crystal & space group & theory & remark & result \\
\hline
V4ReCu3As4 & I4mm & DFT-r2SCAN & - & volume of the unit cell (24 atoms) 345.9 Å³ \\
gallium tantalum oxide GaTaO4 & F-43m, no. 216 & MS-B86bl & - & volume of the unit cell 607.9 Å³; number of atoms in the cell 24 \\
intermetallic TaCuGa2 & P4/mmm, no. 123 & r2SCAN-L & - & volume of the unit cell 58.72 Å³; number of atoms in the cell 4 \\
SrMnPb2 & I4/mmm & PET-OMat-S (machine-learned potential) & not the ground state & volume of the unit cell (16 atoms) 494.6 Å³ \\
zirconium titanium arsenide ZrTiAs & P-62m, no. 189 & DFT-PBEsol & - & volume of the unit cell 154.6 Å³; number of atoms in the cell 9; volume per atom 17.18 Å³ \\
Bi1 P2 S2 Sb1 & P1, no. 1 & rVV10 & - & volume of the unit cell 164.4 Å³; number of atoms in the cell 6 \\
rhodium boride Rh2B & Pnnm, no. 58 & PET-MAD-S 1.6 (machine-learned potential) & doubtful: it relaxed to a cell whose proportions differ from the given one's by over 8% & volume of the unit cell 71.12 Å³; number of atoms in the cell 6 \\
Li2 Nb2 S1 Se3 & P3m1, no. 156 & DFT-HSE06 & - & volume of the unit cell 138.2 Å³; number of atoms in the cell 8; volume per atom 17.28 Å³ \\
copper indium iron selenide Cu2InFeSe4 & I-42m, no. 121 & DFT-r2SCAN & - & volume of the unit cell (16 atoms) 366.1 Å³ \\
Ag3 As1 Li3 P1 & P3m1, no. 156 & PET-OMAD-S (machine-learned potential) & - & volume of the unit cell (Z = 1) 130.5 Å³; volume per atom 16.31 Å³ \\
cesium rubidium lead fluoride CsRbPb2F6 & Pm, no. 6 & WC & - & volume of the unit cell 242.4 Å³; number of formula units Z 1 \\
CsNbTe3 & Pnna & r2SCAN+rVV10 & - & volume of the unit cell 710.8 Å³; number of atoms in the cell 20; volume per atom 35.54 Å³ \\